Calculated properties

Bi2O2Te [I4/mmm], +1.6% biaxial strain in the (001) plane by HSE06 (remark: without LO-TO splitting) -> highest Γ-point phonon frequency 377 cm-1